r²SCAN run on PdPtZn (Cm, No. 8) finished: ħω_p (intraband, unscreened) = 5.80 eV, lowest principal unscreened plasma frequency = 4.66 eV, plasmonic figure of merit −ε′/ε″ at 633 nm = 0.47, solar absorptance αs (opaque) = 32 %, luminous transmittance T_lum for a 10 nm thin film = 25 %, spectral extent of optical hyperbolicity = 0.00 eV